{"compound": "Ga2AlTe3", "space_group": "C2/m", "system": "uniaxially strained by -2.4% along [010]", "method": "rVV10", "theoretical smallest direct gap [eV]": 1.111}
{"compound": "chalcopyrite cadmium germanium arsenide", "space_group": "I-42d", "system": "under +1.2% shear between [001] and [110]", "method": "r2SCAN", "lowest optical phonon frequency at Γ (imaginary shown as negative) [1/cm]": 46.72}
{"compound": "Y3Rh8Zn", "space_group": "R3m", "method": "r2SCAN", "Y 4d electron count per atom (filled states)": 2.0, "occupied Y 4d band centre relative to E_F [eV]": -2.55, "Rh 4d electron count per atom (filled states)": 8.3, "occupied Rh 4d band centre relative to E_F [eV]": -2.54, "Zn 3d electron count per atom (filled states)": 10, "occupied Zn 3d band centre relative to E_F [eV]": -7.26}
{"compound": "Fe2Ga3Al5", "space_group": "Pbcm", "method": "r2SCAN", "E_f [eV/atom]": -0.1}
{"compound": "ZnPt3O8", "space_group": "R-3m", "method": "r2SCAN+rVV10", "N(E_F) including spin-orbit coupling [per eV per atom]": 0.28, "cohesive energy including spin-orbit coupling [eV/atom]": 4.10}
{"compound": "K3Lu(BO3)2", "space_group": "Pnnm", "method": "r2SCAN + spin-orbit coupling", "spin splitting of the valence band [meV]": 0.00, "spin-splitting coefficient α_VB [eV Å]": 0.00, "spin-splitting energy ΔE (CB) [meV]": 0.00, "conduction-band spin-splitting constant α [eV Å]": 0.00}
{"compound": "Y2CoPdC", "space_group": "P4/mmm", "method": "PET-OMat-S (machine-learned potential)", "lowest optical phonon frequency at Γ (imaginary shown as negative) [1/cm]": 52.08}
{"compound": "IrCoCuAl", "system": "(110) slab, ca. 8 Å thick, outermost aluminum exchanged for nickel", "method": "HSE06", "remark": "doubtful", "E_vac − E_F [eV]": 4.4}
{"compound": "W2CoRh5", "space_group": "Amm2", "method": "r2SCAN", "mean atoms-in-molecules (AIM) charge on W [e]": 1.06, "mean atoms-in-molecules (AIM) charge on Co [e]": 0.13, "mean atoms-in-molecules (AIM) charge on Rh [e]": -0.45}
{"compound": "La3Cu3Bi2Sb2", "space_group": "I213", "system": "temperature: 300, bands: hse06, carriers: holes, doping: 19", "method": "strained cells' stresses (r2SCAN+rVV10)", "longitudinal modulus M passed to AMSET [GPa]": 140}
{"compound": "NiTi4(PO4)6", "space_group": "R-3", "method": "HSE06", "electronic dielectric constant": 3.37, "refraction index": 1.84, "optical anisotropy Δn": 0.034, "optical reflectivity at photon energies below E_g": 0.087, "optical polarizability [Å³ per formula unit]": 45.9}
{"compound": "SrAu8Bi3", "space_group": "P3m1", "method": "r2SCAN", "E_f [eV/atom]": -0.2}
{"compound": "InAsSe3", "space_group": "C2/m", "system": "selenium-on-arsenic antisite (Se_As)", "method": "r2SCAN+rVV10 with HSE06 band edges", "remark": "further charges may be stable", "(0/−) acceptor level above the valence band [eV]": 0.54, "(0/−) acceptor level below the conduction band [eV]": 0.34}
{"compound": "Ba2PdAg", "space_group": "P21/m", "method": "r2SCAN", "Im ε_inter at ħω = 3 eV": 8.7, "Im ε_inter at ħω = 5 eV": 2.5}
{"compound": "film of Al (100) [Fm-3m] on HfO2 (100) [P42/nmc], fit 4", "method": "r2SCAN+rVV10 with HSE06 band edges", "remark": "this method failed a lab check: a barrier's change between two metals on one substrate", "n-type SBH [eV]": 1.53, "p-type SBH [eV]": 4.78, "experiment": "Al on HfO2: Schottky barrier for electrons 1.28 eV (film)"}
{"compound": "Ba3Fe2RhO9", "space_group": "P63mc", "method": "r2SCAN+U", "average on-site IFC (Ba) [N/m]": 95, "average on-site IFC (Fe) [N/m]": 225, "average on-site IFC (Rh) [N/m]": 588, "average on-site IFC (O) [N/m]": 152}
{"compound": "La2Rh3C2", "space_group": "P2/m", "method": "r2SCAN", "net magnetization [μB per atom]": 0.0}
{"compound": "CrNi2Rh", "space_group": "P4/mmm", "method": "r2SCAN + spin-orbit coupling", "E_MAE [meV per magnetic atom]": 0.11, "magnetic hardness parameter κ": 3.61, "upper bound on (BH)_max [kJ/m³]": 22, "spin-only magnetisation [T]": 0.33}
{"compound": "film of Cu15Si4 (100) [I-43d] on Ba2ZrS4 (001) [I4/mmm]", "method": "r2SCAN+rVV10 with HSE06 band edges", "remark": "this method failed a lab check: a barrier's change between two metals on one substrate", "n-type SBH [eV]": -0.53, "p-type SBH [eV]": 1.89}
{"compound": "Ca14Zn4Al12O35", "space_group": "F23", "method": "r2SCAN", "ratio of bulk to shear moduli (K/G)": 2.23, "longitudinal acoustic velocity [km/s]": 7.44, "shear wave velocity [km/s]": 3.94, "Debye-averaged speed of sound [km/s]": 4.40, "θ_D [K]": 563, "κ_min [W/mK]": 1.6}
{"compound": "MgAgAsO4", "space_group": "Cmcm", "method": "HSE06", "E_f [eV/atom]": -1.5}
{"compound": "Fe4CoB2P", "space_group": "I4/mcm", "method": "r2SCAN", "E_f [eV/atom]": -0.3}
{"compound": "ScTaSn", "space_group": "P4/nmm", "method": "r2SCAN", "unscreened plasma energy of the conduction electrons [eV]": 3.24, "minimum unscreened ħω_p over polarizations [eV]": 2.25, "lowest plasmon energy [eV]": 16.39, "solar energy absorption of an opaque layer [%]": 47, "luminous transmittance of a 10 nm thick film [%]": 23, "hyperbolic bandwidth [eV]": 0.00}
{"compound": "BaSrLa4Ca2O10", "space_group": "I422", "method": "PBEsol", "remark": "without LO-TO splitting", "ω_max(Γ) [1/cm]": 610}